Compound  Space group  Theory  Formation energy [eV/atom]
HfS2 (hafnium disulfide)  Pca21  MACE-MPA-0+D3(BJ) (machine-learned potential)  -1.58
Na8PdGa  P4/nmm  r2SCAN  -0.11
TlCaBiF6  P-31c  r2SCAN  -2.89
Mn5Ga2O8  I-42m  r2SCAN+U  -1.95